Q: What does r2SCAN+rVV10 give for orthorhombic Sc₂AlSi in Amm2?
A: The total magnetic moment per formula unit is 0.00 μB.

Task: estimate the r2SCAN+U result for monoclinic Rb₃LiPu₂O₆ in C2/m.
Answer: total magnetic moment per formula unit 8.00 μB

Q: What does r2SCAN give for rock-salt neodymium(III) nitride (remark: 4f moments left out)?
A: The total magnetic moment per formula unit is 0.00 μB.

Q: What does rev-vdW-DF2 give for rhombohedral ZrBr₂ (zirconium(II) bromide) in R3m?
A: The total magnetic moment per formula unit is 0.00 μB.

Task: estimate the r2SCAN+U result for monoclinic CuSc₂(P₂O₇)₂ in P2₁/c.
Answer: total magnetic moment per formula unit 1.00 μB

Task: estimate the PBEsol result for cubic Rb₂NaFeBr₆ in Fm3̄m (remark: not the ground state).
Answer: total magnetic moment per formula unit 5.0 μB

Task: estimate the r2SCAN+U result for orthorhombic LiCrF₄ in Cmmm (remark: the magnetic order is undecided).
Answer: total magnetic moment per formula unit 3.0 μB

Task: estimate the r2SCAN result for tetragonal CrMnGa in I4mm.
Answer: total magnetic moment per formula unit 0.00 μB

Q: What does r2SCAN give for tetragonal Mn₂Co₄GeSi in P4/mmm?
A: The total magnetic moment per formula unit is 10.0 μB.

Q: What does r2SCAN give for orthorhombic CaSn in Cmcm?
A: The total magnetic moment per formula unit is 0.00 μB.

Q: What does r2SCAN give for orthorhombic V₃Cr₃B₈ in Pmm2?
A: The total magnetic moment per formula unit is 0.00 μB.

Task: estimate the r2SCAN+U result for Ni(VO)2(PO4)2 in P21/c.
Answer: total magnetic moment per formula unit 0.00 μB

Q: What does LDA give for orthorhombic Fe₅Hg in Cmmm (remark: another spin order may be lower)?
A: The total magnetic moment per formula unit is 12.78 μB.

Task: estimate the r2SCAN result for orthorhombic Cr₂N (chromium heminitride) in Pnnm.
Answer: total magnetic moment per formula unit 0.00 μB

Q: What does r2SCAN+rVV10 give for trigonal Na₂ReI₆ in P3̄1m (remark: not the ground state)?
A: The total magnetic moment per formula unit is 3.00 μB.

Task: estimate the r2SCAN+U result for β-Sr₂CrO₄.
Answer: total magnetic moment per formula unit 0.00 μB